Simulation summary

formula  space group  method  absorption cross section per unit volume of a small sphere in water from 400 to 700 nm [μm²/μm³]  absorption cross section per unit volume of a small sphere in water from 700 to 1350 nm [μm²/μm³]
Zn2AuLa  Amm2, No. 38  r2SCAN  18  4.5